First-principles data

compound; space group; case; method; result
LiNb0.25Ta0.75O3; R3c; randomly mixed alloy; HSE; "conduction band edge near k = (0, 0.12, 0.01) relative to the VBM 5.26 eV; energy gap to the conduction band edge at the zone-boundary point k = (0, 0.5, 1) 5.26 eV; conduction band edge near k = (0.23, 0.38, 1) relative to the VBM 5.30 eV; conduction band edge near k = (0.26, 0.27, 0.64) relative to the VBM 5.38 eV; conduction band edge near k = (0.23, 0.13, 0.13) relative to the VBM 5.50 eV"
Cu3AsS2Se2; I-42m; randomly mixed alloy; HSE; energy gap to the conduction band edge at the zone-boundary point k = (0.5, 0.5, 0.5) 0.58 eV
ZnGe0.25Si0.75P2; I-42d; randomly mixed alloy; HSE; conduction band edge near k = (0.14, 0, 1) relative to the VBM 2.01 eV